First-principles data

Task: estimate the r2SCAN result for rhombohedral Hf3MnFe8 in R3m.
Answer: energy above hull (E_hull) 0.0 meV atom⁻¹, energy of cohesion 5.18 eV/atom, N(EF) 0.37 per eV per atom, Sommerfeld constant without mass enhancement 10.3 mJ/(mol K²), calculated density 10.24 g/cm^3 and formation energy with SOC -0.211 eV/atom

Q: What does r2SCAN give for monoclinic Sr5C4S in Cm?
A: The energy above hull (E_hull) is 84 meV atom⁻¹, the energy of cohesion is 4.76 eV/atom, the N(EF) is 0.40 per eV per atom, the Sommerfeld constant without mass enhancement is 9.5 mJ/(mol K²) and the calculated density is 3.09 g/cm^3.

Q: What does r2SCAN+rVV10 give for tetragonal La3CoBi in I4/mcm?
A: The energy above hull (E_hull) is 53 meV atom⁻¹, the energy of cohesion is 4.58 eV/atom, the N(EF) is 0.55 per eV per atom, the Sommerfeld constant without mass enhancement is 6.50 mJ/(mol K²), the calculated density is 7.64 g/cm^3 and the formation energy with SOC is -0.516 eV/atom.

Task: estimate the r2SCAN result for tetragonal Mg2FeRh5B2 in P4/mbm.
Answer: energy above hull (E_hull) 0.0 meV atom⁻¹, energy of cohesion 5.33 eV/atom, N(EF) 0.25 per eV per atom, Sommerfeld constant without mass enhancement 6.0 mJ/(mol K²) and calculated density 8.42 g/cm^3